We ran r2SCAN+U on MnTaV2O8 [Cmmm, No. 65] and found that its E_hull is 47 meV per atom, its volumetric mass density is 6.19 g/cm3 and its energy of formation including the spin-orbit interaction is -2.574 eV per atom.

When K2CeReO6 [P4mm, No. 99] is calculated with r2SCAN+U, the E_hull is 67 meV per atom and the volumetric mass density is 5.50 g/cm3.

We ran r2SCAN+rVV10 on Ca2Zn2Sb3 [C2/m] and found that its E_hull is 8 meV per atom, its cohesive energy of the solid is 3.03 eV per atom, its volumetric mass density is 5.25 g/cm3 and its energy of formation including the spin-orbit interaction is -0.714 eV per atom.

When C15H26O3S [P1, No. 1] is calculated with r2SCAN+rVV10, the E_hull is 114 meV per atom, the cohesive energy of the solid is 4.42 eV per atom and the volumetric mass density is 1.34 g/cm3.

When RbGeI2Br [Cm, No. 8] is calculated with r2SCAN+rVV10, the E_hull is 31 meV per atom, the cohesive energy of the solid is 2.82 eV per atom, the volumetric mass density is 4.23 g/cm3 and the energy of formation including the spin-orbit interaction is -0.950 eV per atom.

Experiment gives Ge(SO4)2 (phase not stated) a density of 3.92 g/cm³. We ran r2SCAN+rVV10 on Ge(SO4)2 [C2/m, No. 12] and found that its E_hull is 91 meV per atom, its cohesive energy of the solid is 4.35 eV per atom and its volumetric mass density is 3.25 g/cm3.

When ScH2Cl3 [P6_3/mmc, No. 194] is calculated with r2SCAN+rVV10, the E_hull is 62 meV per atom, the cohesive energy of the solid is 3.75 eV per atom and the volumetric mass density is 1.89 g/cm3.

When SrCaMgSi2O7 [P21] is calculated with r2SCAN meta-GGA, the E_hull is 11 meV per atom, the cohesive energy of the solid is 6.13 eV per atom and the volumetric mass density is 3.34 g/cm3.

When NiPd5Pt2 [I4/mmm] is calculated with r2SCAN meta-GGA, the E_hull is 44 meV per atom, the cohesive energy of the solid is 4.58 eV per atom, the volumetric mass density is 13.92 g/cm3, the energy of formation including the spin-orbit interaction is -0.018 eV per atom and the Fermi-level DOS including spin-orbit effects is 1.12 per eV per atom.

We ran r2SCAN meta-GGA on ordered In2.5Ga0.5F4 [I-4, No. 82] and found that its E_hull is 87 meV per atom, its cohesive energy of the solid is 3.64 eV per atom and its volumetric mass density is 4.74 g/cm3.

When Na2PbZnF8 [Cmmm, No. 65] is calculated with r2SCAN meta-GGA, the E_hull is 48 meV per atom, the cohesive energy of the solid is 3.66 eV per atom, the volumetric mass density is 4.62 g/cm3 and the energy of formation including the spin-orbit interaction is -2.508 eV per atom.

We ran r2SCAN meta-GGA on Pb2Pa2O7 [Cmmm, No. 65] and found that its E_hull is 25 meV per atom, its cohesive energy of the solid is 6.39 eV per atom, its volumetric mass density is 9.64 g/cm3 and its energy of formation including the spin-orbit interaction is -2.875 eV per atom.

When NaW6CCl18 [P1] is calculated with r2SCAN+U+rVV10, the E_hull is 172 meV per atom and the volumetric mass density is 4.71 g/cm3.

We ran r2SCAN meta-GGA on ordered K0.5Li0.5F [P4/nmm, No. 129] and found that its E_hull is 7 meV per atom, its cohesive energy of the solid is 4.09 eV per atom and its volumetric mass density is 2.66 g/cm3.

We ran r2SCAN meta-GGA on Li2Pd(SO4)2 [P-1, No. 2] and found that its E_hull is 0.0 meV per atom, its cohesive energy of the solid is 4.36 eV per atom and its volumetric mass density is 3.52 g/cm3.

We ran r2SCAN+rVV10 on C5H6AgClN2O4 [P-1] and found that its E_hull is 631 meV per atom, its cohesive energy of the solid is 4.21 eV per atom and its volumetric mass density is 2.47 g/cm3.